Simulation summary

Task: estimate the r2SCAN+rVV10 result for Na2SrThTe4 in P2/m.
Answer: hole mass (at 18° from the normal to the bc plane) 0.77 m_e, hole mass (along b) 1.4 m_e and hole mass (at 18° from c) 2.1 m_e

Q: What does r2SCAN give for Rh2Al9 in P2_1/c (at 600 K) (remark: metallic, and in good metals electrons carry most of the heat; the lattice part leaves out scattering by electrons, so may be too high)?
A: The lattice thermal conductivity within one 100 nm grain (a) is 1.2 W/(m K), the lattice thermal conductivity within one 100 nm grain (b) is 1.2 W/(m K) and the lattice thermal conductivity within one 100 nm grain (c) is 1.2 W/(m K).

Task: estimate the r2SCAN + SOC result for K6MnSe4 in P6_3mc.
Answer: magnetic anisotropy constant 0.015 MJ/m³ and magnetic anisotropy energy 0.033 meV per magnetic atom

Task: estimate the r2SCAN result for K2Ru(SO4)2·6H2O in P21/c.
Answer: electron density of states mass 1.1 m_e, effective density of conduction states at 300 K 2.7e+19 per cm³, distance to the next conduction band 0.01 eV, hole density of states mass 30 m_e, effective density of valence states at 300 K 4.1e+21 per cm³ and distance to the next valence band 0.00 eV

Q: What does r2SCAN give for Sc4CuGa3 in Pmm2?
A: The nearest neighbours (Cu–Ga) is 2.57 Å, the nearest neighbours (Ga–Ga) is 2.61 Å, the nearest neighbours (Sc–Ga) is 2.81 Å and the nearest neighbours (Sc–Cu) is 2.82 Å.

Task: estimate the PBEsol result for HfZrTa2NbC5 in Imm2 (+3% biaxial strain in the (001) plane).
Answer: volume 12.0 Å³/atom

Task: estimate the r2SCAN result for CaMgP2O7 in P-1.
Answer: elastic constant (C45) -13.3 GPa, elastic constant (C46) -0.4 GPa and elastic constant (C56) 5.5 GPa

Q: What does r2SCAN+rVV10 give for K2YBiTe4 in P2/m?
A: The energy above hull is 4 meV/atom, the cohesive energy is 3.54 eV/atom, the density is 5.15 g/cm³ and the formation energy with spin-orbit coupling is -1.156 eV/atom.

Task: estimate the HSE06 + SOC result for holes in Tl2O in R-3m.
Answer: Seebeck coefficient at 600 K (doping 1e+18 per cm³) 666 μV/K, Seebeck coefficient at 600 K (doping 1e+19 per cm³) 470 μV/K, Seebeck coefficient at 600 K (doping 1e+20 per cm³) 275 μV/K and Seebeck coefficient at 600 K (doping 1e+21 per cm³) 112 μV/K

Q: What does PET-OMat-S (machine-learned potential) give for Ni4TiGe3 in Im-3m?
A: The lowest optical phonon at the zone centre (negative if imaginary) is -52.33 cm⁻¹.

Q: What does PBEsol give for Ta3MoN2 in P-3m1 (P-3m1 order with 25% unlike pairs)?
A: The formation energy is -0.75 eV/atom.

Task: estimate the r2SCAN with HSE06 band edges result for a Fe substitutional on Ti in BaTi2O5 in Pnma (site 4c at 0.27 0.25 0.9, in the growth that favours it most).
Answer: formation energy with Fermi level at valence band top (charge 0) 0.95 eV, formation energy with Fermi level at valence band top (charge -1) 3.19 eV and formation energy with Fermi level at valence band top (charge -2) 7.24 eV

Q: What does HSE06 give for C16H18N4Na2O12V2 in P-1?
A: The computed band gap is 2.42 eV.

Q: What does rMGGAC give for LaBrClI in Pm?
A: The computed smallest direct gap is 3.371 eV.

Q: What does r2SCAN+rVV10 with HSE06 band edges give for R-3 YI3(0001) on Ibam SiS2(010)?
A: The valence offset (film less substrate) is 0.130 eV and the conduction offset (film less substrate) is -0.366 eV.

Task: estimate the PBEsol result for ZrRuB in Pmma.
Answer: magnetic moment 0.00 μB/atom

Q: What does r2SCAN+rVV10 give for C13H15N5O2S in P-1?
A: The electrons per atom (filled shells, C 2p) is 2.6, the band centre from the valence band top (filled shells, C 2p) is -5.03 eV, the electrons per atom (filled shells, H 1s) is 0.6, the band centre from the valence band top (filled shells, H 1s) is -5.79 eV, the electrons per atom (filled shells, O 2p) is 4.5 and the band centre from the valence band top (filled shells, O 2p) is -4.57 eV.

Q: What does r2SCAN give for LiLa(CO3)2 in C2/c (at 300 K)?
A: The lattice thermal conductivity within one 100 nm grain (b) is 1.6 W/(m K).

Q: What does r2SCAN+rVV10 give for LuHI2 in P6_3/mmc?
A: The electron effective mass is 0.71 m_e.

Task: estimate the r2SCAN result for the (102) surface of Cu3SbSe4 in I-42m (ending in Se over Cu3SbSe2).
Answer: outer atoms move out from slab middle (Se) -0.14 Å

Task: estimate the r2SCAN+rVV10 result for ZnInGaSe4 in I-4.
Answer: bulk modulus 42 GPa

Q: What does r2SCAN give for Ta14WMo in P4/mmm?
A: The resistivity times mean free path along worst axis is 5.35 ×10⁻¹⁶ Ω m².

Task: estimate the r2SCAN result for Sr3Cu11 in Immm.
Answer: width of hyperbolic range 0.00 eV and mean interband ε2 from 800 to 2500 nm 35

Task: estimate the r2SCAN with HSE06 band edges result for C on P's site in Ag2Cd3P10 in R3m (site 3a at 0 0 0.53, in the growth that favours it most).
Answer: formation energy with Fermi level in mid gap 1.82 eV

Q: What does r2SCAN + SOC give for PtCrHfO6 in P4_2nm?
A: The spin magnetisation is 0.24 T.

Q: What does HSE06 give for Rb2NaVSe4 in Fddd?
A: The computed band gap is 2.21 eV.

Task: estimate the PBEsol result for In4GaAsSb4 in R3m.
Answer: bulk modulus 46 GPa

Q: What does r2SCAN give for Y4AuAl12 in Im-3m?
A: The density is 4.49 g/cm³, the energy above competing phases is 20 meV/atom, the cohesive energy is 4.21 eV/atom and the states at Fermi level is 0.31 per eV per atom.

Q: What does PBEsol give for In4Al2NAs5 in P3m1 (-1% biaxial strain in the (0001) plane)?
A: The volume is 23.7 Å³/atom.

Q: What does r2SCAN+U give for Mn6O7F5 in Cm?
A: The log moment slope with log volume is 0.15 and the hydrostatic bulk modulus is 101 GPa.

Task: estimate the r2SCAN result for BaB4O7 in Pmn2_1.
Answer: volume 8.9 Å³/atom

Q: What does r2SCAN give for La2Rh4Sb3As in P-4m2?
A: The states at Fermi level with spin-orbit coupling is 0.55 per eV per atom.